Calculated properties

According to r2SCAN, Ca2Pd3Sn5 (Cmc2_1, orthorhombic) has a unit cell volume (40 atoms) of 889.2 Å³ and a volume per atom of 22.23 Å³.

According to PET-MAD-S 1.6 (machine-learned potential), rhombohedral Bi has a unit cell volume (hexagonal axes, 6 atoms) of 220.6 Å³ and a volume per atom of 36.76 Å³.

At the PBEsol level, ZrGe3O8 (Cmmm, orthorhombic) shows a unit cell volume (Z = 2) of 246.7 Å³.

At the WC level, TlSe-type InGaSe2 shows a unit cell volume of 391.4 Å³, a number of formula units Z of 4 and a volume per atom of 24.46 Å³.

According to MS0, ordered LaP0.8As0.2 (Immm, orthorhombic) has a unit cell volume of 564.0 Å³, a number of atoms in the cell of 20 and a volume per atom of 28.20 Å³.

At the r2SCAN+rVV10 level, ScCo2Cd (C2/m, monoclinic) shows a unit cell volume (8 atoms) of 119.6 Å³.

According to r2SCANh, galaxite (MnAl2O4) has a unit cell volume of 546.0 Å³ and a number of formula units Z of 8.

According to PBEsol, HfVNb2N4 (Pmm2) has a unit cell volume (Z = 1) of 81.18 Å³ and a volume per atom of 10.15 Å³.